Simulation summary

BaB2O3F2 [C2] was studied in HSE06, where its magnetic moment equals 0.00 μB/formula unit.
Within r2SCAN, CaAs2Se4 [C2, monoclinic] is found to have a total spin moment of 0.00 μB/formula unit.
Within r2SCAN0, LuYCl6 [P312, trigonal] is found to have a total magnetic moment per formula unit of 0.00 μB.
Y4Zr [I4/m, tetragonal] was studied in r2SCAN, where its net magnetic moment equals 0.13 μB per formula unit.
Within r2SCAN, K2HfZr3O9 [R3m, rhombohedral] is found to have a total magnetic moment of 0.00 μB per formula unit.
CsCuAu2S2 [C2/m, monoclinic] was studied in r2SCAN+rVV10, where its magnetic moment equals 0.00 μB per formula unit.
Within HSE06+D3, SbSiTe3 [R-3] is found to have a magnetic moment of 0.00 μB/formula unit.
Within PBEsol, NpPd3 [P63/mmc, hexagonal] (remark: another spin order may be lower) is found to have a magnetic moment per formula unit of 3.33 μB.
AgCu2F6 [C2/m, monoclinic] was studied in r2SCAN+U, where its magnetic moment equals 0.00 μB per formula unit.
Zn2ScO2N [P-3m1, trigonal] was studied in r2SCAN, where its total magnetic moment per formula unit equals 0.00 μ_B.
Within r2SCAN+SOC, La2CrAlO6 [P4/mmm, tetragonal] (remark: not the ground state) is found to have a magnetic moment of 3.00 μB/formula unit.
Sc2MnCuGa4 [Amm2, orthorhombic] was studied in r2SCAN (remark: other calculations of this phase find no net moment), where its magnetic moment equals 2.90 μB per formula unit.
Within HSE06+D3, FeSiO3 (ferrous metasilicate) [Pbca, orthorhombic] (remark: D3 may have made this false; in its own antiferromagnetic order) is found to have a total spin moment of 0.00 μB/formula unit.
KOCN (potassium cyanate) [Amm2, orthorhombic] was studied in PBEsol, where its total spin moment per formula unit equals 0.00 μB.
Within r2SCAN+rVV10, C6ON4 [P21/c, monoclinic] is found to have a total spin moment of 0.00 μB per formula unit.
Within r2SCAN+rVV10, Cs2Te [I-42d] is found to have a magnetic moment of 0.00 μB/formula unit.
Na2CoH2F8 [C2/m, monoclinic] was studied in r2SCAN+U, where its total magnetic moment per formula unit equals 1.00 μ_B.
Sr2CuO2I2 [I4/mmm] was studied in r2SCAN+U+rVV10, where its total spin moment equals 0.00 μB/formula unit.
Within r2SCAN+U, CH3CeO7S [P43, tetragonal] is found to have a total spin moment per formula unit of 1.00 μB.
Within optB86b-vdW, Ru2Si [Pnma, orthorhombic] is found to have a total spin moment of 0.00 μB per formula unit.
Within r2SCAN, BaCu2 [P6/mmm] is found to have a net magnetic moment of 0.00 μB per formula unit.
WCo4Rh4 [Cm, monoclinic] was studied in HSE06 (remark: another spin order may be lower), where its total spin moment equals 9.16 μB/formula unit.
Fe2PtAu [Pmmm, orthorhombic] was studied in r2SCAN, where its net moment equals 6.70 μB/formula unit.
Fe3Al2Si4 [Cmcm, orthorhombic] was studied in HSE06+D3, where its magnetic moment per formula unit equals 0.00 μB.